Calculated properties

With r2SCAN meta-GGA, we obtain for ThB4O8 (C2/c) (at 600 K) a cutoff frequency for 50% of the phonon heat transport of 99 cm⁻¹ and a cutoff frequency for 90% of the phonon heat transport of 611 cm⁻¹. With r2SCAN meta-GGA, we obtain for CoMnCr4S8 (F-43m) (at 300 K) a cutoff frequency for 50% of the phonon heat transport of 64 cm⁻¹ and a cutoff frequency for 90% of the phonon heat transport of 142 cm⁻¹. With r2SCAN meta-GGA, we obtain for BaSrV4N8 (P-31m) (at 300 K) a cutoff frequency for 50% of the phonon heat transport of 58 cm⁻¹ and a cutoff frequency for 90% of the phonon heat transport of 299 cm⁻¹. Calculations on ordered NiGe0.75Si0.25 (P2_1/m) (at 300 K) with r2SCAN meta-GGA yield a cutoff frequency for 50% of the phonon heat transport of 69 cm⁻¹ and a cutoff frequency for 90% of the phonon heat transport of 145 cm⁻¹. With r²SCAN+rVV10, we obtain for Rb2MnS2 (Ibam) (at 300 K) a cutoff frequency for 50% of the phonon heat transport of 33 cm⁻¹ and a cutoff frequency for 90% of the phonon heat transport of 122 cm⁻¹. Calculations on PbZrO3 (R-3) (at 300 K) with r²SCAN+rVV10 yield a cutoff frequency for 50% of the phonon heat transport of 37 cm⁻¹ and a cutoff frequency for 90% of the phonon heat transport of 166 cm⁻¹. Calculations on Sr2Sn3O8 (P6_3mc) (at 300 K) with r2SCAN meta-GGA yield a cutoff frequency for 50% of the phonon heat transport of 54 cm⁻¹ and a cutoff frequency for 90% of the phonon heat transport of 156 cm⁻¹. With r²SCAN+U, we obtain for CrSnRuO6 (P42nm) (at 300 K) a cutoff frequency for 50% of the phonon heat transport of 81 cm⁻¹ and a cutoff frequency for 90% of the phonon heat transport of 186 cm⁻¹. Calculations on O3-type NaFeO2 (at 300 K) with r²SCAN+U yield a cutoff frequency for 50% of the phonon heat transport of 121 cm⁻¹ and a cutoff frequency for 90% of the phonon heat transport of 253 cm⁻¹. With r2SCAN meta-GGA, we obtain for Lu3AlO6 (R-3) (at 300 K) a cutoff frequency for 50% of the phonon heat transport of 56 cm⁻¹ and a cutoff frequency for 90% of the phonon heat transport of 113 cm⁻¹. With r2SCAN meta-GGA, we obtain for In2TeO6 (P321) (at 600 K) a cutoff frequency for 50% of the phonon heat transport of 53 cm⁻¹ and a cutoff frequency for 90% of the phonon heat transport of 125 cm⁻¹. Calculations on Li2HfF6 (P-31m) (at 300 K) with r2SCAN meta-GGA yield a cutoff frequency for 50% of the phonon heat transport of 70 cm⁻¹ and a cutoff frequency for 90% of the phonon heat transport of 212 cm⁻¹. With r2SCAN meta-GGA, we obtain for ordered Sr0.2Ca0.8O (C2/m) (at 300 K) a cutoff frequency for 50% of the phonon heat transport of 87 cm⁻¹ and a cutoff frequency for 90% of the phonon heat transport of 235 cm⁻¹. With r²SCAN+rVV10, we obtain for Ca2SnBr6 (P-31m) (at 300 K) a cutoff frequency for 50% of the phonon heat transport of 32 cm⁻¹ and a cutoff frequency for 90% of the phonon heat transport of 78 cm⁻¹. Calculations on CrPSe3S (C2/m) (at 600 K) with r²SCAN+rVV10 yield a cutoff frequency for 50% of the phonon heat transport of 37 cm⁻¹ and a cutoff frequency for 90% of the phonon heat transport of 119 cm⁻¹. Calculations on MnGaAlSe4 (I-4) (at 300 K) with r²SCAN+rVV10 yield a cutoff frequency for 50% of the phonon heat transport of 39 cm⁻¹ and a cutoff frequency for 90% of the phonon heat transport of 84 cm⁻¹. Calculations on Ta2Sb2S7 (Imm2) (at 300 K) with r²SCAN+rVV10 yield a cutoff frequency for 50% of the phonon heat transport of 35 cm⁻¹ and a cutoff frequency for 90% of the phonon heat transport of 100 cm⁻¹. Calculations on Fe6O7F5 (C2) (at 600 K) with r²SCAN+U yield a cutoff frequency for 50% of the phonon heat transport of 80 cm⁻¹ and a cutoff frequency for 90% of the phonon heat transport of 242 cm⁻¹. With r2SCAN meta-GGA, we obtain for Li2BeSiS4 (I-4) (at 300 K) a cutoff frequency for 50% of the phonon heat transport of 74 cm⁻¹ and a cutoff frequency for 90% of the phonon heat transport of 169 cm⁻¹. Calculations on RbBaPO4 (Pnma) (at 300 K) with r2SCAN meta-GGA yield a cutoff frequency for 50% of the phonon heat transport of 46 cm⁻¹. With r2SCAN meta-GGA, we obtain for Li5TcO6 (C2/m) (at 300 K) a cutoff frequency for 50% of the phonon heat transport of 96 cm⁻¹ and a cutoff frequency for 90% of the phonon heat transport of 311 cm⁻¹. With r2SCAN meta-GGA, we obtain for SrDy2O4 (Pnma) (at 300 K) a cutoff frequency for 50% of the phonon heat transport of 59 cm⁻¹ and a cutoff frequency for 90% of the phonon heat transport of 144 cm⁻¹. Calculations on Nb4SiTe4 (Pbam) (at 600 K) with r²SCAN+rVV10 yield a cutoff frequency for 50% of the phonon heat transport of 44 cm⁻¹ and a cutoff frequency for 90% of the phonon heat transport of 169 cm⁻¹. Calculations on Mg3VO4 (Cmmm) (at 300 K) with r²SCAN+U yield a cutoff frequency for 50% of the phonon heat transport of 142 cm⁻¹ and a cutoff frequency for 90% of the phonon heat transport of 332 cm⁻¹.